With MACE-MPA-0 (machine-learned potential), we obtain for LN-type ZnTiO3 a unit-cell volume (hexagonal axes, Z = 6) of 319.9 Å³ and a volume per atom of 10.66 Å³.
Calculations on monoclinic Hf3GeO8 (space group C2/m) with PBE yield a unit cell volume (Z = 2) of 286.8 Å³.
Calculations on NbCoNiAl (space group P-43m) with r2SCAN (remark: doubtful) yield a volume of the conventional unit cell of 210.8 Å³ and a number of formula units Z of 4.
Calculations on tetragonal Au2CdSnS4 (space group I-42m) with PBEsol+D3(BJ) yield a unit cell volume of 370.1 Å³ and a number of atoms in the cell of 16.
Calculations on SnSiO4 (space group P63) with r2SCAN yield a volume of the conventional unit cell of 230.8 Å³, a number of formula units Z of 2 and a volume per atom of 19.24 Å³.
Calculations on trigonal Sn5Se7 (space group P-3m1) with rev-vdW-DF2 yield a cell volume V of 316.3 Å³ and a number of atoms in the cell of 12.
With vdW-DF-cx, we obtain for rhombohedral LiTlS (space group R-3m) a unit cell volume (hexagonal axes) of 412.9 Å³ and a number of formula units Z of 6.
Calculations on tetragonal BaNaSF (space group P4/nmm) with PBEsol yield a volume of the unit cell (8 atoms) of 175.2 Å³.
Calculations on tetragonal Rb3NbSe4 (space group I-42m) with PET-OMat-S (machine-learned potential) yield a unit cell volume (16 atoms) of 751.1 Å³.
Calculations on hexagonal La2O3 (space group P-3m1) with MACE-MPA-0+D3(BJ) (machine-learned potential) yield a conventional cell volume of 80.51 Å³ and a number of formula units Z of 1.
Calculations on tetragonal BaCa2PbS (space group P4/mmm) with MACE-MPA-0 (machine-learned potential) yield a unit-cell volume (Z = 1) of 180.1 Å³.
With PBEsol, we obtain for monoclinic SnZnSi2O6 (space group C2/c) a volume of the unit cell (Z = 4) of 535.8 Å³.